[r2SCAN] La2Ag2O2TeSe (P4mm, no. 99) (remark: signs depend on the cell's orientation): piezoelectric stress coefficient (e15) = 0.08 C/m², piezoelectric stress coefficient (e31) = 0.00 C/m², piezoelectric stress coefficient (e33) = 0.09 C/m²